| formula | space group | theory | remark | result |
|---|---|---|---|---|
| rock-salt NaBr | - | PBEsol+D3(BJ) | - | unit cell volume 196.6 Å³; number of formula units Z 4 |
| In2BiSbTe4 | P2/m | PET-OMAD-S (machine-learned potential) | - | unit-cell volume (8 atoms) 249.6 Å³ |
| tetragonal FeAl2Te4 | I-4 | r2SCAN | - | cell volume V (Z = 2) 437.8 Å³ |
| rhombohedral TiAl3O6 | R3 | MACE-MPA-0 (machine-learned potential) | - | conventional cell volume (hexagonal axes) 275.1 Å³; number of atoms in the cell 30 |
| rhombohedral BaSnO3 | R-3 | MACE-MPA-0 (machine-learned potential) | - | volume of the conventional unit cell (hexagonal axes) 507.0 Å³; number of atoms in the cell 30 |
| orthorhombic WPd6Cu5 | Cmmm | r2SCAN | - | volume of the unit cell 325.9 Å³; number of atoms in the cell 24; volume per atom 13.58 Å³ |
| CuGe2As3 | Cc | r2SCAN | - | cell volume 528.7 Å³; number of atoms in the cell 24; volume per atom 22.03 Å³ |
| tetragonal Y2ZrAs3 | I4/mmm | PET-OMAD-S (machine-learned potential) | - | unit cell volume (Z = 2) 265.2 Å³ |
| CoPt2Cu4 | Immm | EAM (force field) | - | conventional cell volume (Z = 2) 167.7 Å³ |
| rhombohedral Ir | R-3m | TPSS | - | cell volume (hexagonal axes, 9 atoms) 129.3 Å³; volume per atom 14.37 Å³ |
| cubic Li3Au | Fm-3m | PBEsol | - | cell volume 239.6 Å³; number of formula units Z 4 |
| cubic Co2FeSi | Fm-3m | r2SCAN | - | volume of the conventional unit cell 175.7 Å³; number of formula units Z 4 |
| tetragonal ordered SrS0.5Te0.5 | P4/nmm | r2SCAN | - | cell volume 293.6 Å³; number of atoms in the cell 8 |
| tetragonal Tl6SeI4 | P4/mnc | r²SCANh | - | unit cell volume (Z = 2) 863.5 Å³ |
| orthorhombic BaLaAs | Fmmm | HSE06 | - | volume of the conventional unit cell (24 atoms) 809.1 Å³ |
| tetragonal Ta2Nb5 | I4/mmm | PET-MAD-S 1.6 (machine-learned potential) | - | volume of the unit cell 254.9 Å³; number of formula units Z 2 |
| trigonal Rh2AlGe2 | P3m1 | r²SCAN+rVV10 | - | volume of the unit cell 76.75 Å³; number of atoms in the cell 5 |
| fcc Ar | Fm-3m | HSE06+D3 | doubtful: two programs disagree under rVV10 | cell volume V (4 atoms) 173.3 Å³ |
| orthorhombic Ga3AlBP5 | Imm2 | r2SCAN | - | cell volume 369.6 Å³; number of atoms in the cell 20 |
| rhombohedral AgPd3Zn4 | R-3m | PBE | - | cell volume (hexagonal axes) 361.7 Å³; number of formula units Z 3 |
| monoclinic InGaO3 | - | SevenNet-l3i5 (machine-learned potential) | - | unit cell volume (20 atoms) 257.2 Å³; volume per atom 12.86 Å³ |
| CaLa2Te4 | I-42d | r²SCAN+rVV10 | - | conventional cell volume (Z = 4) 896.8 Å³; volume per atom 32.03 Å³ |
| Mg2SiS2O6F8 | C2/m | r²SCAN+rVV10 | - | cell volume V (Z = 2) 462.8 Å³ |
| monoclinic Ni4Sb3Te3 | Pm | r2SCAN | - | unit cell volume 216.4 Å³; number of atoms in the cell 10 |
| tetragonal TaCo3Al2 | P4/mmm | N12 | - | volume of the unit cell (6 atoms) 72.08 Å³ |
| tetragonal TiHfCN | P4/mmm | PBEsol | - | cell volume 43.40 Å³; number of atoms in the cell 4 |
| D019 MoCo3 | P6_3/mmc | r2SCAN | - | cell volume V 90.72 Å³; number of atoms in the cell 8 |
| orthorhombic CsVO3 | Pbcm | PBEsol | - | cell volume 379.4 Å³; number of atoms in the cell 20 |
| trigonal SnReTe4 | P3m1 | rev-vdW-DF2 | - | unit cell volume 170.2 Å³; number of formula units Z 1 |
| monoclinic NiCo4Pd | P2/m | r2SCAN | - | unit cell volume (6 atoms) 68.81 Å³ |
| monoclinic ordered In0.2Al0.8Sb | Cm | PET-OMat-S (machine-learned potential) | - | cell volume V (20 atoms) 627.3 Å³; volume per atom 31.36 Å³ |
| hexagonal VSeTe | P-6m2 | PBE+D3(BJ) | - | cell volume (Z = 2) 127.9 Å³ |